* orthorhombic Mn2Ag3Sr4O4S4 in Ibam, #72, (013) facet: r2SCAN meta-GGA work function 3.8 eV
* Nb6Co16Si7 in Fm-3m, (110) surface, ending in Nb2Co8Si3 over 2 Co: r2SCAN meta-GGA work function 4.5 eV
* monoclinic Ni2SiP5 in C2/m, #12, (001) facet, ISPIN = 1: r2SCAN meta-GGA work function 5.3 eV
* tetragonal Ni2ScP2 in I4/mmm, #139, (100) facet, t_film = 3.7 Å: DFT (PBEsol) work function 4.3 eV
* orthorhombic Ru3Mn in Pmmn, #59, (001) facet, t_film = 9.2 Å: DFT (PBEsol) work function 4.8 eV
* Ce2Fe2O3S2 in I4/mmm, (100) surface, 5.8 Å film: DFT (PBEsol) work function 3.3 eV
* Fe2Ni in I4/mmm, (103) surface: r2SCAN meta-GGA work function 4.7 eV
* orthorhombic Zr4N in Cmce, #64, (001) facet, terminated by a half layer of N, with Zr beneath: r2SCAN meta-GGA work function 4.2 eV
* rhombohedral Hf4CN3 in R-3m, #166, (01-18) facet: r2SCAN+rVV10 work function 2.4 eV
* Heusler GaCo2Nb, (110) facet, t_film = 8.3 Å: DFT (PBEsol) work function 4.5 eV
* hexagonal CuY3Mg3Si2 in P-62m, #189, (10-10) facet, t_film = 18.5 Å: HSE06 hybrid DFT work function 3.0 eV
* hexagonal RuZrAs in P-62m, #189, (0001) facet, Ru3As2-terminated, with Zr3As beneath: r2SCAN meta-GGA work function 5.0 eV
* Ti5Ir3 in P4/mmm, (104) surface: r2SCAN meta-GGA work function 4.5 eV
* ScTi2N2 in Immm, (103) surface: r2SCAN meta-GGA work function 3.0 eV
* V3(P2S6)2 in C2, (101) surface, ending in half a plane of S over 2 P, half a plane of S and V3S8: r2SCAN+rVV10 work function 5.7 eV
* monoclinic CuAl in P21/m, #11, (010) facet, t_film = 8.0 Å: vdW-DF-C09 work function 4.5 eV
* orthorhombic W3Zr2Si4 in Pnma, #62, (011) facet: r2SCAN meta-GGA work function 4.2 eV
* hexagonal Rh3GdB2 in P6/mmm, #191, (0001) facet, terminated by 3 Rh, with GdB2 beneath: r2SCAN meta-GGA work function 4.7 eV
* C15 Al2Sr, (111) facet, Sr-terminated, with 3 Al beneath: r2SCAN meta-GGA work function 1.8 eV
* beta-zirconium, (310) facet, Zr-terminated, with Zr beneath: r2SCAN meta-GGA work function 3.5 eV; vs lab value: Zr (Im-3m): work function = 4.13 eV (above the allotropic transition point)
* monoclinic IrEu2LiO6 in P21/c, #14, (010) facet, O-terminated, with O beneath: r2SCAN meta-GGA work function 5.2 eV
* Ag2Cu3 in R-3m, (10-11) surface, 7.0 Å film: r2SCAN meta-GGA work function 4.3 eV
* tetragonal Fe2ErSi2 in I4/mmm, #139, (101) facet, Er-terminated, with Fe beneath: r2SCAN meta-GGA work function 2.6 eV
* tetragonal CoV7 in I4/mmm, #139, (100) facet, t_film = 8.2 Å: r2SCAN meta-GGA work function 4.8 eV
* AlZn2Au2, (010)-cut slab, around 14 Å in thickness, indices relative to the ordered structure's axes, outermost Au exchanged for Cu: WC (remark: doubtful: the cells may differ in a second way, such as a distortion that only some of them made, so their differences needn't come from the stated change) work function 4.5 eV
* YAlC in Cmcm, (101) surface: r2SCAN meta-GGA work function 3.6 eV
* PdSb2 in Pa-3, (210) surface: r2SCAN meta-GGA work function 4.7 eV
* CoFe2Mn, (11-20)-cut slab, film thickness ~7 Å: DFT (PBEsol) (remark: doubtful) work function 4.2 eV
* hexagonal ScBa3Te5 in P63/mcm, #193, (10-10) facet, Ba-terminated, with Te beneath: r2SCAN+rVV10 work function 2.5 eV
* hexagonal Zr2CN in P63/mmc, #194, (10-12) facet: r2SCAN meta-GGA work function 3.3 eV
* tetragonal SnCo13La6 in I4/mcm, #140, (101) facet, La-terminated, with Co and Co beneath: r2SCAN meta-GGA work function 3.1 eV
* Sc2ZrCu in P4/mmm, (001) surface, ending in Zr over Sc: r2SCAN meta-GGA work function 3.4 eV